Simulation summary

| Compound | Space group | Functional | Result |
|---|---|---|---|
| ZrCo6Sn6 | P6/mmm | DFT-r2SCAN | net magnetization 0.00 μB per atom |
| CoTeO4 | #14 | r2SCAN+U | Co phonon band center 209 cm⁻¹; Te phonon band center 253 cm⁻¹; O phonon band center 462 cm⁻¹ |